DFT results

Ga6Ru5 [Immm, No. 71] was studied in r²SCAN, where its electrons per atom (filled shells, Ru 4d) equals 7.5, its band centre from the Fermi level (filled shells, Ru 4d) equals -2.03 eV, its electrons per atom (filled shells, Ga 4s) equals 1.0, its band centre from the Fermi level (filled shells, Ga 4s) equals -7.22 eV, its electrons per atom (filled shells, Ga 4p) equals 1.9 and its band centre from the Fermi level (filled shells, Ga 4p) equals -3.83 eV.